Nb2AlC MAX phase [P63/mmc] / RPBE / conventional cell volume: 119.2 Å³ / number of formula units Z: 2 / volume per atom: 14.90 Å³
MnPtAs (manganese platinum arsenide) [No. 131] / rev-vdW-DF2 / cell volume (6 atoms): 108.7 Å³
intermetallic V6CoRh [No. 200] / DFT-r2SCAN / unit-cell volume (Z = 1): 102.9 Å³
Al2InNSb2 [No. 119] / DFT-PBE / cell volume V: 277.0 Å³ / number of formula units Z: 2
Ni3N (nickel nitride) [No. 182] / DFT-PBEsol / volume of the conventional unit cell (Z = 2): 76.03 Å³
PdRuGe (palladium ruthenium germanide) [No. 194] / optB88-vdW / cell volume V: 90.05 Å³ / number of formula units Z: 2
α-quartz O2Si / PBE+D3 / volume of the unit cell: 109.2 Å³ / number of atoms in the cell: 9
NaMgAs (sodium magnesium arsenide) [No. 129] / optB86b-vdW / cell volume (Z = 2): 137.2 Å³
Zr2Hf2CoIrSi4 [C222] / HSE12s / unit cell volume (20 atoms): 341.1 Å³ / volume per atom: 17.05 Å³
Nb2W2SSe7 [P3m1] / PBE+D3(BJ) / unit cell volume: 242.0 Å³ / number of formula units Z: 1
51R-CSi / PET-MAD-S 1.6 (machine-learned potential) / unit cell volume (hexagonal axes): 1056 Å³ / number of formula units Z: 51
AlC2Hf3 MAX phase [No. 194] / DFT-r2SCAN / volume of the unit cell (12 atoms): 182.9 Å³ / volume per atom: 15.24 Å³
ordered ZnSe0.25S0.25Te0.5 [No. 5] / Stillinger-Weber (force field) / volume of the conventional unit cell (16 atoms): 398.0 Å³
LiBiO3 (lithium bismuth oxide) [No. 148] / MACE-MPA-0 (machine-learned potential) / conventional cell volume (hexagonal axes): 390.2 Å³ / number of formula units Z: 6
intermetallic CoMn [No. 166] / PET-OMat-S (machine-learned potential) / cell volume (hexagonal axes): 62.29 Å³ / number of atoms in the cell: 6 / volume per atom: 10.38 Å³
(C4H6N2Br)Br [No. 11] / r2SCAN+D4 / unit cell volume (28 atoms): 403.8 Å³
MnPt2Se6 [C2/m] / DFT-r2SCAN / conventional cell volume (18 atoms): 376.0 Å³
SrMg2Sb2 (strontium magnesium antimonide) [No. 164] / DFT-PBE / conventional cell volume (5 atoms): 154.1 Å³
KNaYScTe4 [P2/m] / PET-MAD-S 1.6+D3(BJ) (machine-learned potential) / volume of the unit cell: 253.5 Å³ / number of atoms in the cell: 8
Ge2NbSi6TaW6 [No. 42] / DFT-PBEsol / unit cell volume: 958.5 Å³ / number of formula units Z: 4 / volume per atom: 14.98 Å³
Li3FeO4 (lithium iron oxide) [No. 65] / r2SCAN+U / volume of the conventional unit cell (16 atoms): 129.3 Å³
LiPS2Zr2 [No. 194] / DFT-r2SCAN / unit-cell volume (Z = 2): 221.0 Å³
InBNP [P3m1] / DFT-PBEsol / volume of the unit cell (Z = 1): 54.83 Å³
intermetallic VRuIrAl [No. 216] / DFT-r2SCAN / unit-cell volume: 215.5 Å³ / number of formula units Z: 4
marcasite FeTe2 / PET-MAD-S 1.6 (machine-learned potential) / unit cell volume: 127.1 Å³ / number of formula units Z: 2 / volume per atom: 21.18 Å³
ZnPo [F-43m] / HSE06+D3 / unit-cell volume (8 atoms): 243.0 Å³
CdSSeZn [No. 156] / PBE+D3(BJ)+U / cell volume: 94.06 Å³ / number of formula units Z: 1
Nb6C (niobium carbide) [No. 162] / MS-PBEl / unit cell volume: 117.1 Å³ / number of formula units Z: 1 / volume per atom: 16.73 Å³
intermetallic PtIn2 [No. 225] / SevenNet-l3i5 (machine-learned potential) / volume of the conventional unit cell: 272.6 Å³ / number of atoms in the cell: 12
intermetallic KNi3Sn3 [No. 59] / DFT-PBE / conventional cell volume (14 atoms): 275.9 Å³
intermetallic Hf8AlPb3 [No. 89] / DFT-PBEsol / unit cell volume: 263.7 Å³ / number of formula units Z: 1
RbCdBr3 (rubidium cadmium bromide) [No. 186] / rSCAN / volume of the unit cell (10 atoms): 339.6 Å³ / volume per atom: 33.96 Å³